Calculations on Ca2In3GaTe8 (Pm) with r²SCAN yield a cell volume of 478.4 Å³, a number of formula units Z of 1 and a volume per atom of 34.17 Å³.
With GGA-PBEsol, we obtain for Rb3KZn2Pb2 (Pm, #6) a unit cell volume of 306.3 Å³ and a number of formula units Z of 1.
With HSE, we obtain for Mg2HfO4 (C2/m, #12) a unit cell volume of 177.1 Å³ and a number of atoms in the cell of 14.
With r²SCAN, we obtain for YRhAl (Pnma, #62) a unit cell volume of 228.7 Å³ and a number of atoms in the cell of 12.
Calculations on NbV2Al3 (C2/m) with r2SCAN+SOC yield a volume of the unit cell (12 atoms) of 179.5 Å³.
Calculations on HfNi6Al (P-6m2) with MACE-MPA-0 (machine-learned potential) yield a cell volume (8 atoms) of 97.33 Å³.
With r²SCAN, we obtain for Na4Cu2NiF10 (P2_1, #4) a unit-cell volume (Z = 2) of 402.2 Å³ and a volume per atom of 11.83 Å³.
Calculations on Yb3Ag2HgGe3 (Amm2) with SevenNet-l3i5 (machine-learned potential) yield a unit cell volume of 395.6 Å³ and a number of atoms in the cell of 18.
With GGA-PBE, we obtain for CdMnSe2 (R3m, #160) (remark: not the ground state) a unit cell volume (hexagonal axes, Z = 3) of 332.8 Å³.
With vdW-DF-cx, we obtain for Cs2AgSbCl6 double perovskite (Fm-3m) a unit cell volume of 1195 Å³ and a number of formula units Z of 4.
Calculations on Nb2N3 (Pnma, #62) with revTPSS yield a cell volume V of 199.6 Å³ and a number of formula units Z of 4.
With GGA-PBE, we obtain for Fe3NiAs4 (Pm, #6) a volume of the unit cell of 108.2 Å³ and a number of atoms in the cell of 8.
Calculations on K2CrF4 (Fmmm, #69) with SevenNet-0 (machine-learned potential) (remark: not the ground state) yield a volume of the conventional unit cell of 490.0 Å³ and a number of atoms in the cell of 28.
With MACE-MPA-0 (machine-learned potential), we obtain for IrCoPbO6 (P312, #149) a cell volume V (Z = 1) of 115.5 Å³.
Calculations on NaAgGa2S4 (I-4) with HSE yield a unit cell volume (Z = 2) of 359.9 Å³.
With LDA, we obtain for Al2SSe2 (C2/m) a unit-cell volume (Z = 4) of 390.6 Å³.